First-principles data

compound	symmetry	case	method	remark	result	lab value
PtCrO4	I41md	-	DFT-r2SCAN	-	size of the spin moment per chromium atom with spin-orbit interaction included 1.94 Bohr magnetons; spin contribution to the total magnetic moment with SOC 2.02 μB per formula unit	-
Ag14CuMg	Amm2	-	DFT-r2SCAN	-	average volume per atom 17.0 Å³ per atom	-
MgAu (110) contact to AgI (110)	-	-	r2SCAN+rVV10 with HSE06 band edges	this method failed a lab check: a barrier's change between two metals on one substrate	electron Schottky barrier 0.77 eV; hole Schottky barrier 1.50 eV	-
amorphous TiO2	-	interstitial F, mean over sites	DFT-r2SCAN	the same calculation in HSE06 failed its lab check; a learned potential made the glass	E(0/-) - E_VBM 0.39 eV	-
Sn3Pd2RhLa3	P-62m	-	DFT-r2SCAN	-	per-atom electron population of the occupied Pd(4d) states 9.2; centre of gravity of the occupied Pd 4d states with respect to the Fermi energy -3.32 eV; per-atom electron population of the occupied Sn(5s) states 1.3; centre of gravity of the occupied Sn 5s states with respect to the Fermi energy -7.40 eV; per-atom electron population of the occupied Sn(5p) states 2.7; centre of gravity of the occupied Sn 5p states with respect to the Fermi energy -2.40 eV	-
CuAu3 (110) on a SrF2 (110) substrate	-	-	r2SCAN+rVV10	-	d_min (film–substrate) 2.09 Å; interface dipole Δ 1.94 eV	-
AgYSr2Se4	P2/m	-	r2SCAN+rVV10	-	average phonon frequency of the Ag atoms 36 1/cm; average phonon frequency of the Sr atoms 120 1/cm; average phonon frequency of the Y atoms 132 1/cm; average phonon frequency of the Se atoms 127 1/cm	-
Ga2ZnIrBa	P4/mmm	-	DFT-r2SCAN	-	Ba 5d PDOS at EF (states/eV/Ba atom) 1.39; Ir 5d PDOS at EF (states/eV/Ir atom) 0.66; Zn 3d PDOS at EF (states/eV/Zn atom) 0.010; Ga 4s PDOS at EF (states/eV/Ga atom) 0.019; Ga 4p PDOS at EF (states/eV/Ga atom) 0.36	-
CoNiS4	P2/m	-	r2SCAN+rVV10	-	mean Bader effective charge QB of Ni 0.71 e; mean Bader effective charge QB of Co 0.77 e; mean Bader effective charge QB of S -0.37 e	-
CoCuBrCl3	P1	-	r2SCAN+U+rVV10	-	magnitude of the Co quadrupole coupling constant 26.3 MHz; highest Co NQR frequency 5.59 MHz; EFG Vzz (Br) -25.4 ×10²¹ V/m²; Br-site field-gradient asymmetry parameter 0.85; magnitude of the Br quadrupole coupling constant 190 MHz; highest Br NQR frequency 106 MHz	-
magnesium orthovanadate	Cmce	+0.5% biaxial strain in the (100) plane	DFT-PBEsol	-	static k value 9.5	unstrained Mg3V2O8 (Cmce): static permittivity 7.9 (ceramic, microwave frequency, sintered at 950 C)
ordered Sc0.6Al0.4N	R-3m	+2% biaxial strain in the (0001) plane	DFT-r2SCAN	-	E_strain 13.79 meV/atom; ⟨σ∥⟩ (tension positive) 10.53 GPa	-
A-type yttria	-	-	DFT-r2SCAN	-	constant-volume specific heat capacity at 298 K 0.446 J/g·K	-
GaPtHf	P-62c	-	OFR2	-	density of electronic states g(E) within roughly 0.4 eV on either side of the Fermi level 0.323 states/eV per atom	-
V5Se4 (1 1 0) surface	I4/m	6.5 Å film	DFT-r2SCAN	doubtful	average distance from each atom to its closest neighbor 2.484 Å; film thickness measured between the outermost atomic centers 4.584 Å; closest atom–atom distance 2.461 Å	-
In2B3As3Sb2	Imm2	at 16 GPa	DFT-r2SCAN	doubtful: the k-mesh, or the interpolation on it, may be too coarse	frequency of the lowest Γ-point optical mode (negative values denote imaginary frequencies) -70.06 1/cm	-